DFT-PBEsol gives Si4C (Cm) (remark: doubtful: it relaxed to a cell whose proportions differ from the given one's by over 8%) a unit cell volume of 314.3 Å³, a number of formula units Z of 4 and a volume per atom of 15.71 Å³.
SCAN+rVV10 gives MgYIr2Ga2 (P-3m1) a unit cell volume of 102.8 Å³ and a number of formula units Z of 1.
r2SCAN+rVV10 predicts that C16H8Te3 (P212121) has a unit cell volume of 1447 Å³, a number of atoms in the cell of 108 and a volume per atom of 13.40 Å³.
RPBE predicts that hcp Ru (P63/mmc) has a unit cell volume of 27.92 Å³ and a number of atoms in the cell of 2.
B3LYP gives CdZnSeTe (P3m1) a unit cell volume of 243.5 Å³ and a number of atoms in the cell of 8.
DFT-r2SCAN gives CrFeNi2 (P4/mmm) a unit cell volume (Z = 1) of 45.68 Å³ and a volume per atom of 11.42 Å³.
MACE-MPA-0+D3(BJ) (machine-learned potential) predicts that SiS2 (P42/nmc) has a unit cell volume of 122.1 Å³ and a number of atoms in the cell of 6.
r2SCAN+rVV10 gives Zn2SeF2 (P-4m2) a unit cell volume of 100.9 Å³ and a number of atoms in the cell of 5.
DFT-r2SCAN gives bcc In a unit cell volume (2 atoms) of 53.57 Å³ and a volume per atom of 26.79 Å³.
MACE-MPA-0 (machine-learned potential) predicts that Mg3Zn2O5 (Immm) has a unit cell volume of 197.2 Å³, a number of formula units Z of 2 and a volume per atom of 9.859 Å³.
r2SCAN+rVV10 predicts that Rh3Au2Bi8 (Cmmm) has a unit cell volume of 649.0 Å³, a number of atoms in the cell of 26 and a volume per atom of 24.96 Å³.
r2SCAN+D3(BJ)-ATM gives Lu2Zr2O7 pyrochlore a unit cell volume (88 atoms) of 1117 Å³.
DFT-r2SCAN gives Fe3Ru4Si (I4/mmm) a unit cell volume of 204.8 Å³ and a number of formula units Z of 2.
DFT-PBEsol predicts that Pd3B (Pnma) has a unit cell volume (16 atoms) of 198.6 Å³ and a volume per atom of 12.41 Å³.
DFT-r2SCAN predicts that Cr4MoN3 (P63/mmc) has a unit cell volume (Z = 2) of 168.8 Å³.
r2SCAN+rVV10 predicts that Cs2GeTeS2 (C2/m) has a unit cell volume of 881.8 Å³ and a number of formula units Z of 4.
r2SCAN+rVV10 predicts that V5Fe (Cmmm) has a unit cell volume (12 atoms) of 149.3 Å³.
DFT-HSE06 gives Hf2NbRh6Zn3 (Immm) a unit cell volume of 358.0 Å³ and a number of atoms in the cell of 24.
MACE-MPA-0 (machine-learned potential) predicts that Pt4Au (I4/m) has a unit cell volume (Z = 2) of 160.9 Å³.
PET-OMat-S (machine-learned potential) predicts that SrMg2Au2Al2 (R-3m) has a unit cell volume (hexagonal axes) of 477.6 Å³ and a number of atoms in the cell of 21.
r2SCAN+rVV10 predicts that Mg3HgSe4 (Pmn21) has a unit cell volume of 428.0 Å³, a number of formula units Z of 2 and a volume per atom of 26.75 Å³.
DFT-r2SCAN predicts that VWRhPd (Pmmm) has a unit cell volume of 56.80 Å³ and a number of atoms in the cell of 4.
optB86b-vdW gives BaIn2O4 (P21/c) a unit cell volume (Z = 8) of 835.5 Å³.
SevenNet-l3i5 (machine-learned potential) gives Bi2MnFeO6 (R3) a unit cell volume (hexagonal axes, Z = 3) of 388.9 Å³.
DFT-PBEsol gives TaOS (Pmn21) a unit cell volume (6 atoms) of 91.72 Å³.
OFR2 predicts that Ca2SnSe3 (P-3m1) has a unit cell volume (Z = 1) of 155.9 Å³ and a volume per atom of 25.98 Å³.
DFT-r2SCAN gives beta-NiZn (Pm-3m) a unit cell volume (Z = 1) of 23.14 Å³ and a volume per atom of 11.57 Å³.
DFT-HSE06 predicts that Zr3Sn7O20 (P2/m) has a unit cell volume (30 atoms) of 367.8 Å³.
TM predicts that Sr3ZnGa3Si2 (P-62m) has a unit cell volume (Z = 1) of 201.7 Å³ and a volume per atom of 22.41 Å³.
SevenNet-0 (machine-learned potential) predicts that Zr2NiGa3 (R-3m) has a unit cell volume (hexagonal axes) of 294.1 Å³ and a number of atoms in the cell of 18.
DFT-r2SCAN gives AgCuF6 (R-3) a unit cell volume (hexagonal axes, Z = 3) of 299.4 Å³.
vdW-DF-C09 gives Na4H2O2BrCl (Pm) a unit cell volume (10 atoms) of 157.8 Å³ and a volume per atom of 15.78 Å³.